KErTe2 (R-3m) by BEEF-vdW (remark: other calculations of this phase find no net moment) => magnetic moment 2.83 μB/formula unit
CoNb2O6 (No. 136) by r²SCAN+U => magnetic moment 0.00 μB/formula unit
SbSBr (No. 26) by r²SCAN+D4 => magnetic moment 0.00 μB/formula unit
NiRuCu2 (I4/mmm) by PBEsol (remark: another spin order may be lower) => magnetic moment 1.80 μB/formula unit